Calculated properties

* Ag1 Br4 Cu2 Rb1 (space group I222, orthorhombic): r²SCAN + spin-orbit coupling hole-band spin splitting 0.00 meV, valence-band spin-splitting strength α_v 0.06 eV Å, spin-orbit-induced spin splitting in the conduction band 0.00 meV
* Sn1 Sr4 Te5 (space group I4/mmm, tetragonal): r²SCAN + spin-orbit coupling hole-band spin splitting 0.00 meV, valence-band spin-splitting strength α_v 0.00 eV Å, spin-orbit-induced spin splitting in the conduction band 0.00 meV, conduction-band spin-splitting coefficient α 0.00 eV Å
* RbPbTaS4 (space group P21/m): r²SCAN + spin-orbit coupling hole-band spin splitting 0.00 meV, valence-band spin-splitting strength α_v 0.00 eV Å, spin-orbit-induced spin splitting in the conduction band 0.00 meV, conduction-band spin-splitting coefficient α 0.00 eV Å
* ordered Rb1.5Na0.5AuBi (space group Pm, monoclinic): r²SCAN + spin-orbit coupling hole-band spin splitting 140 meV, valence-band spin-splitting strength α_v 0.80 eV Å, spin-orbit-induced spin splitting in the conduction band 70 meV, conduction-band spin-splitting coefficient α 1.2 eV Å
* As1 Br1 Cd3 Cl2 (space group Pm, monoclinic): r²SCAN + spin-orbit coupling hole-band spin splitting 0.00 meV, valence-band spin-splitting strength α_v 0.08 eV Å, spin-orbit-induced spin splitting in the conduction band 0.00 meV, conduction-band spin-splitting coefficient α 0.09 eV Å
* Ba4 Bi2 Pd1 Sb2 (space group C2/m, monoclinic): r²SCAN + spin-orbit coupling hole-band spin splitting 0.00 meV, valence-band spin-splitting strength α_v 0.00 eV Å, spin-orbit-induced spin splitting in the conduction band 0.00 meV, conduction-band spin-splitting coefficient α 0.00 eV Å
* K3 O4 Pa1 (space group P2/c, monoclinic): r²SCAN + spin-orbit coupling hole-band spin splitting 0.00 meV, valence-band spin-splitting strength α_v 0.00 eV Å, spin-orbit-induced spin splitting in the conduction band 0.00 meV, conduction-band spin-splitting coefficient α 0.00 eV Å
* BaCuScTeS2 (space group Cmcm): r²SCAN + spin-orbit coupling hole-band spin splitting 0.00 meV, valence-band spin-splitting strength α_v 0.00 eV Å, spin-orbit-induced spin splitting in the conduction band 0.00 meV, conduction-band spin-splitting coefficient α 0.00 eV Å
* Al2 Br8 Cd1 (space group C2/m, monoclinic): r²SCAN + spin-orbit coupling hole-band spin splitting 0.00 meV, valence-band spin-splitting strength α_v 0.00 eV Å, spin-orbit-induced spin splitting in the conduction band 0.00 meV, conduction-band spin-splitting coefficient α 0.00 eV Å
* Ba1 Hf4 N6 (space group Cmcm, orthorhombic): r²SCAN + spin-orbit coupling hole-band spin splitting 0.00 meV, valence-band spin-splitting strength α_v 0.00 eV Å, spin-orbit-induced spin splitting in the conduction band 0.00 meV, conduction-band spin-splitting coefficient α 0.00 eV Å
* Tl2BeSnF6 (space group P1): r²SCAN + spin-orbit coupling hole-band spin splitting 6 meV, spin-orbit-induced spin splitting in the conduction band 210 meV
* C10H10Cl2N2O (space group P-1, triclinic): r²SCAN + spin-orbit coupling hole-band spin splitting 0.00 meV, valence-band spin-splitting strength α_v 0.00 eV Å, spin-orbit-induced spin splitting in the conduction band 0.00 meV, conduction-band spin-splitting coefficient α 0.00 eV Å
* Cd1 Cu2 Ge1 S1 Te3 (space group Cm, monoclinic): r²SCAN + spin-orbit coupling hole-band spin splitting 63 meV, valence-band spin-splitting strength α_v 1.5 eV Å, spin-orbit-induced spin splitting in the conduction band 28 meV, conduction-band spin-splitting coefficient α 0.91 eV Å
* Se9 Ta2 (space group P-1, triclinic): r²SCAN + spin-orbit coupling hole-band spin splitting 0.00 meV, valence-band spin-splitting strength α_v 0.00 eV Å, spin-orbit-induced spin splitting in the conduction band 0.00 meV, conduction-band spin-splitting coefficient α 0.00 eV Å
* CsAgSrBr4 (space group P21/m): r²SCAN + spin-orbit coupling hole-band spin splitting 0.00 meV, valence-band spin-splitting strength α_v 0.00 eV Å, spin-orbit-induced spin splitting in the conduction band 0.00 meV, conduction-band spin-splitting coefficient α 0.00 eV Å
* Na2Pd(OH)6 (space group P-3): r²SCAN + spin-orbit coupling hole-band spin splitting 0.00 meV, valence-band spin-splitting strength α_v 0.00 eV Å, spin-orbit-induced spin splitting in the conduction band 0.00 meV, conduction-band spin-splitting coefficient α 0.00 eV Å